Formula & Space group & Method & Result \\
\hline
Cu3LuO6 & #12 & r²SCAN & unit cell volume (Z = 2) 223.0 Å³ \\
SnHfO & #156 & LDA & unit-cell volume 58.79 Å³; number of atoms in the cell 3 \\
Ga2Se5 & #87 & GGA-PBEsol & unit cell volume 333.2 Å³; number of formula units Z 2; volume per atom 23.80 Å³ \\
AlGa4As5 & #82 & r²SCAN & unit cell volume 455.6 Å³; number of formula units Z 2 \\
tetragonal LaOF & #129 & GGA-PBE & volume of the conventional unit cell (Z = 2) 98.36 Å³; volume per atom 16.39 Å³ \\
ZnPtSr & #62 & r2SCAN+rVV10 & unit cell volume 256.7 Å³; number of formula units Z 4 \\
SrSiF6 & R-3 & GAM & volume of the conventional unit cell (hexagonal axes, Z = 3) 368.9 Å³ \\
RbInC2O6 & #148 & HSE & conventional cell volume (hexagonal axes) 427.8 Å³; number of atoms in the cell 30 \\
periclase (MgO) & - & PBE0 & unit cell volume 74.24 Å³; number of formula units Z 4 \\
Zn2PdAg3Si4 & #5 & r²SCAN & cell volume 346.9 Å³; number of formula units Z 2; volume per atom 17.34 Å³ \\
Ti2RhCu & P4/mmm & r²SCAN & cell volume 58.04 Å³; number of formula units Z 1; volume per atom 14.51 Å³ \\
Ag2SnCl6 & R-3 & rev-vdW-DF2 & volume of the conventional unit cell (hexagonal axes) 652.8 Å³; number of formula units Z 3 \\
Mo6SbS8 & #148 & GGA-PBEsol & unit cell volume (hexagonal axes) 797.0 Å³; number of formula units Z 3; volume per atom 17.71 Å³ \\
NiScGe & #62 & r²SCAN & conventional cell volume (12 atoms) 184.8 Å³ \\
YScCu2O2S2 & P4mm & GGA-PBEsol & unit cell volume (8 atoms) 111.4 Å³ \\
AuGaTe2 & I-42d & PET-MAD-S 1.6 (machine-learned potential) & cell volume V 480.7 Å³; number of atoms in the cell 16 \\
Al3GaN4 & #121 & PBE+D3 & cell volume 172.3 Å³; number of formula units Z 2 \\
SbSeCl & #186 & r2SCAN+D3(BJ) & unit cell volume (Z = 2) 168.5 Å³ \\
Au3SrBa2O6 & #12 & GGA-PBEsol & cell volume (24 atoms) 515.3 Å³ \\
AgLaBaO4 & #107 & OFR2 & unit cell volume (Z = 2) 212.9 Å³; volume per atom 15.20 Å³ \\
Pt3Co8 & #12 & GGA-PBEsol & unit cell volume 260.6 Å³; number of atoms in the cell 22 \\
BeSe & #194 & GFN1-xTB (tight binding) & cell volume V (4 atoms) 60.55 Å³; volume per atom 15.14 Å³ \\
In2ZnLi2 & #83 & r²SCAN & unit cell volume 185.6 Å³; number of atoms in the cell 10; volume per atom 18.56 Å³ \\
SnPbAu2Li4 & #160 & GGA-PBEsol & cell volume V (hexagonal axes, Z = 3) 415.2 Å³; volume per atom 17.30 Å³ \\